First-principles data

compound	system	theory	free-to-bound emission linewidth at 300 K (electron capture in charge state 0) [eV]
HP3-silicon disulfide	nitrogen substituting for sulfur (NS)	r2SCAN with HSE06 band edges	0.49